Computed values

formula, space group, functional, vibrational entropy (50 K) [J/(mol K)], vibrational entropy (100 K) [J/(mol K)], vibrational entropy (200 K) [J/(mol K)], vibrational entropy (298 K) [J/(mol K)], vibrational entropy (600 K) [J/(mol K)], vibrational entropy (1000 K) [J/(mol K)]
ZnMoN2, "P6_3/mmc, hexagonal", DFT (r2SCAN), 3.2, 15.6, 44.8, 71.2, 130.0, 178.4
PdPtS2, "Pmna, orthorhombic", DFT (r2SCAN), 12.4, 36.0, 78.4, 111.2, 175.6, 225.6
Gd3SbO7, Cmcm, DFT (r2SCAN), 21, 69, 165, 244, 412, 547
NaLi2Ba3H9, "P-3m1, trigonal", DFT (r2SCAN), 30, 78, 165, 243, 434, 604